First-principles data

* orthorhombic MgRhZn [Imma]: DFT (r2SCAN) real part of the relative permittivity at 633 nm -5.6, imaginary permittivity ε″ at 633 nm 13
* monoclinic C2CsO6Sr [C2/c]: hybrid DFT (HSE06) maximum magnitude of the atomic-sphere moment μ(O) 0.12 μB
* Sr6Sb2ON [Fm-3m]: r²SCAN+rVV10 ⟨V_Bader⟩(Sr) 20.2 Å^3, ⟨V_Bader⟩(Sb) 55.1 Å^3, ⟨V_Bader⟩(O) 16.9 Å^3, ⟨V_Bader⟩(N) 19.4 Å^3
* trigonal B3P2Sb [P3m1], -0.5% biaxial strain in the (0001) plane: PBE0 computed direct band gap 3.109 eV
* La2CoAuN [P4/mmm]: DFT (r2SCAN) DOS at EF with SOC 0.56 per eV per atom
* triclinic C15H16N4O [P-1]: r²SCAN + spin-orbit coupling valence-band spin splitting Δv 0.00 meV, VB spin-splitting coefficient α 0.00 eV Å, spin-splitting energy ΔE (CB) 0.00 meV, conduction band spin splitting parameter αc 0.00 eV Å
* orthorhombic magnesium hafnate [Pnma]: DFT (r2SCAN) rigidity modulus 99.8 GPa, Young's modulus E 253 GPa, transverse contraction ratio 0.27, ρ_calc 7.39 g/cm^3, K 180 GPa, universal elastic anisotropy index 0.10
* tetragonal AsSe2SiZr2 [P-4m2]: r²SCAN+rVV10 electric field gradient Vzz at As -15.7 ×10²¹ V/m², EFG asymmetry (As) 0.00, absolute value of eQV_zz/h at the arsenic nucleus 118 MHz, highest zero-field quadrupole resonance frequency of the As nuclei 59.1 MHz, electric field gradient Vzz at Se -3.03 ×10²¹ V/m², EFG asymmetry (Se) 0.31
* rhombohedral AgMnSe2 [R3m]: DFT (r2SCAN) bulk modulus B0 63 GPa
* cubic C3GeSi4 [P-43m], at 16 GPa: DFT-PBEsol volume per atom 11.6 Å^3/atom
* tetragonal Cu4LaZn8 [I4/mmm]: DFT (r2SCAN) unscreened Drude plasma frequency ħω_p 4.71 eV, lowest unscreened intraband plasma energy over electric-field directions 4.55 eV, lowest plasmon energy 12.67 eV, −ε′/ε″ (633 nm) 0.43, fraction of incident sunlight absorbed by an opaque specimen 30 %, daylight transmission at 10 nm thickness 20 %
* P-43m Cu3NbS4(100) on Fd-3m Ge(100), fit 2: r²SCAN+rVV10 minimum distance across the interface d_min 2.41 angstrom
* monoclinic Br4Cl2Ga2Hf [C2/m]: r²SCAN+rVV10 hole effective mass at 22° from the c* axis 0.73 m0, hole effective mass mh* at 3° to the [10−1] axis 1.8 m0, hole effective mass along b 2.9 m0
* triclinic C20H14ClN [P-1]: r²SCAN+rVV10 shifted to the HSE06 gap direct absorption onset at α = 1 μm⁻¹ 3.83 eV, computed E_onset − Eg 0.09 eV, direct absorption onset at α = 10 μm⁻¹ 3.83 eV, α_direct at λ = 589 nm 0.00 per μm, maximum theoretical PV efficiency for a 0.5-micrometer-thick absorber (direct absorption only) 0.2 %
* film of Re (10-10) [P63/mmc] on BiPO4 (0001) [P3121]: r²SCAN+rVV10 (remark: this method failed a lab check: work of separation) work of separation per unit area 1.64 J/m^2
* orthorhombic Ca3OSi [Imma], Si-on-O antisite defect (SiO): r²SCAN with HSE06 band edges (remark: further charges may be stable) ZPL (e⁻ capture at q = +1) 0.36 eV, reorganisation energy λ for electron capture by a centre of charge +1 0.58 eV